At the DFT-PBEsol level, GaBNP (P3m1, No. 156) (+2.4% (0001) biaxial strain) shows a (0001) out-of-plane strain of -0.520 %.